First-principles data

Q: What does r2SCAN+U give for corkite (PbFe3(PO4)(SO4)(OH)6)?
A: The mean phonon frequency ⟨ω⟩ for Pb atoms is 52 cm⁻¹, the mean phonon frequency ⟨ω⟩ for Fe atoms is 252 cm⁻¹, the mean phonon frequency ⟨ω⟩ for H atoms is 1667 cm⁻¹, the mean phonon frequency ⟨ω⟩ for P atoms is 625 cm⁻¹, the mean phonon frequency ⟨ω⟩ for S atoms is 679 cm⁻¹ and the mean phonon frequency ⟨ω⟩ for O atoms is 473 cm⁻¹.